Simulation summary

## HgMgPBr (R3m)
DFT (LDA) results
volume of the conventional unit cell (hexagonal axes, 12 atoms): 323.8 Å³